Computed values

Q: What does r2SCAN+D4 give for bismuth aluminum iodide (Bi4Al3I13) [Cm]?
A: The mass density is 4.88 g/cm3 and the E_compound − E_competing phases is 36 meV per atom.

Q: What does PBE give for Eu3O3Br2 [R-3m]?
A: The mass density is 6.28 g/cm3, the E_compound − E_competing phases is -23 meV per atom, the E_coh per atom is 4.90 eV atom⁻¹ and the D(EF) is 2.44 per eV per atom.

Task: estimate the r2SCAN result for HgLi2SiTe4 [I-4].
Answer: mass density 5.02 g/cm3, E_compound − E_competing phases -4 meV per atom and E_coh per atom 2.72 eV atom⁻¹

Task: estimate the r2SCAN result for calcium magnesium silicide (CaMgSi) [P4/nmm].
Answer: mass density 2.20 g/cm3 and E_coh per atom 3.31 eV atom⁻¹

Q: What does r2SCAN+rVV10 give for Ba2AsH [P4/nmm]?
A: The mass density is 5.14 g/cm3, the E_compound − E_competing phases is 17 meV per atom and the E_coh per atom is 3.56 eV atom⁻¹.

Task: estimate the r2SCAN result for hafnium osmium silicide (HfOsSi) [Pnma].
Answer: mass density 13.87 g/cm3, E_compound − E_competing phases 9 meV per atom, E_coh per atom 7.28 eV atom⁻¹ and D(EF) 0.07 per eV per atom

Q: What does r2SCAN give for BiReO7Te [Pmn21]?
A: The mass density is 5.96 g/cm3 and the E_coh per atom is 4.63 eV atom⁻¹.

Task: estimate the r2SCAN+rVV10 result for TaSbO4 [C2/c].
Answer: mass density 7.60 g/cm3 and E_coh per atom 6.22 eV atom⁻¹
In experiments on TaSbO4 (stibiotantalite, Pna21), the density is 7.46 g/cm³.

Task: estimate the BEEF-vdW result for barium strontium yttrium oxide (Ba2SrY4O9) [R3].
Answer: mass density 5.22 g/cm3

Task: estimate the r2SCAN result for Co2GeSi [P21].
Answer: mass density 8.06 g/cm3, E_compound − E_competing phases 70 meV per atom, E_coh per atom 4.72 eV atom⁻¹ and D(EF) 0.19 per eV per atom

Q: What does r2SCAN+rVV10 give for Ac2S3 [Pnma]?
A: The mass density is 6.63 g/cm3, the E_compound − E_competing phases is -91 meV per atom and the E_coh per atom is 5.94 eV atom⁻¹.
Measurements on Ac2S3 (cubic Ce2S3 type, I-43d) find a density of 6.75 g/cm³ (X-ray density from lattice constants, X-ray diffraction).

Task: estimate the r2SCAN+U result for MgMoO3(SeO3) [P21].
Answer: mass density 3.78 g/cm3 and E_compound − E_competing phases 82 meV per atom